Computed values

DFT (r2SCAN) run on V-phase AlSc2Si2 finished: resistivity at 300 K (a) = 28 μΩ cm, resistivity at 300 K (c) = 24 μΩ cm
PBEsol + SOC run on Ta2Te [No. 129] finished: resistivity at 300 K (a) = 96 μΩ cm, resistivity at 300 K (c) = 240 μΩ cm
DFT (PBEsol) run on MnBa3N3 [No. 176] finished: resistivity at 300 K (a) = 2300 μΩ cm, resistivity at 300 K (c) = 78 μΩ cm
DFT (r2SCAN) run on Sc4AsTe3 [Cmmm] finished: resistivity at 300 K (a) = 62 μΩ cm, resistivity at 300 K (b) = 43 μΩ cm, resistivity at 300 K (c) = 37 μΩ cm
DFT (r2SCAN) run on Ni2Ga2Al [P-3m1] finished: resistivity at 300 K (a) = 5.7 μΩ cm, resistivity at 300 K (c) = 6.7 μΩ cm